| Crystal | Space group | Theory | Result |
|---|---|---|---|
| cubic CdCu7 | Fm-3m | PBEsol | unit cell volume (Z = 4) 394.5 Å³ |
| tetragonal NbO6Sr2Zr | I4/m | PBE | unit cell volume (20 atoms) 275.3 Å³ |
| Be3TeS2 | Cmc21 | r2SCAN+rVV10 | unit cell volume (24 atoms) 402.2 Å³ |
| monoclinic CuMgNaSe2 | P2/c | r²SCAN | unit cell volume 235.6 Å³; number of formula units Z 2 |
| orthorhombic Ge2O6Sn | C222 | rigid-ion Morse (force field) | unit cell volume (18 atoms) 345.7 Å³; volume per atom 19.21 Å³ |
| rhombohedral Mg2Te5Zn3 | R3m | MACE-MPA-0 (machine-learned potential) | unit cell volume (hexagonal axes, 30 atoms) 951.1 Å³ |
| monoclinic AgAs3Si2 | Cc | HSE06+D3 | unit cell volume (24 atoms) 510.5 Å³ |
| cubic In2Pu | Fd-3m | MACE-MPA-0 (machine-learned potential) | unit cell volume (24 atoms) 617.7 Å³ |
| orthorhombic O7TaY3 | Cmcm | PET-OMAD-S (machine-learned potential) | unit cell volume (44 atoms) 570.5 Å³ |
| orthorhombic NdSb2 | Cmce | r2SCAN+rVV10 | unit cell volume 702.2 Å³; number of formula units Z 8; volume per atom 29.26 Å³ |
| orthorhombic BaCu2Te2 | Pnma | r²SCAN | unit cell volume (20 atoms) 517.2 Å³; volume per atom 25.86 Å³ |
| Ti6Co2Ni | Fmmm | r²SCAN | unit cell volume (Z = 4) 520.2 Å³ |
| SrCa4O5 | C2/m | r²SCAN | unit cell volume 289.2 Å³; number of formula units Z 2 |
| Ti2Bi | I4/mmm | PBEsol | unit cell volume 237.0 Å³; number of atoms in the cell 12; volume per atom 19.75 Å³ |
| orthorhombic Ba3N4Si2 | Imma | r²SCAN | unit cell volume 697.7 Å³; number of atoms in the cell 36 |
| ZrSiGe2 | R3m | PBEsol | unit cell volume (hexagonal axes, Z = 3) 292.5 Å³; volume per atom 24.37 Å³ |
| monoclinic Br6PuTl2 | P21/c | r2SCAN+U | unit cell volume 654.5 Å³; number of formula units Z 2 |
| orthorhombic CoInSc2 | Cmmm | PET-OMat-S (machine-learned potential) | unit cell volume 151.1 Å³; number of atoms in the cell 8 |
| monoclinic AlB2BiO6 | C2 | r2SCAN0 | unit cell volume (Z = 2) 266.2 Å³ |
| tetragonal CaCoNP | P4/nmm | r²SCAN | unit cell volume 105.2 Å³; number of formula units Z 2 |
| rhombohedral AgS7Sc5Se | R3m | PET-OMat-S (machine-learned potential) | unit cell volume (hexagonal axes) 953.1 Å³; number of formula units Z 3 |
| tetragonal Ge3O4Sc4Zn | P-4m2 | PBEsol | unit cell volume 184.0 Å³; number of formula units Z 1 |
| monoclinic GeH2O4Sr | Cc | HSE06 | unit cell volume 374.7 Å³; number of atoms in the cell 32; volume per atom 11.71 Å³ |
| orthorhombic O2Sn | Pbcn | r²SCAN | unit cell volume (Z = 12) 432.4 Å³; volume per atom 12.01 Å³ |
| LiTiPtGa | F-43m | WC | unit cell volume (Z = 4) 224.6 Å³ |
| monoclinic NbS8Sn2Zr | Pm | r2SCAN+D3(BJ) | unit cell volume 271.2 Å³; number of atoms in the cell 12 |
| sillenite-type Bi12O20Ti | - | AM05 | unit cell volume 1062 Å³; number of atoms in the cell 66; volume per atom 16.09 Å³ |
| NaFePdF6 | P312 | r2SCAN+rVV10 | unit cell volume 110.0 Å³; number of atoms in the cell 9 |
| alpha-Zr | P63/mmc | r²SCAN | unit cell volume (2 atoms) 47.00 Å³; volume per atom 23.50 Å³ |
| orthorhombic Al2CuIr | Cmme | PBE | unit cell volume (Z = 4) 218.1 Å³ |
| monoclinic Al5AuCo2MnPt | Pm | PET-OMat-S (machine-learned potential) | unit cell volume (10 atoms) 134.5 Å³ |
| monoclinic Ac3SbSe3 | C2 | r2SCAN+rVV10 | unit cell volume (28 atoms) 866.9 Å³ |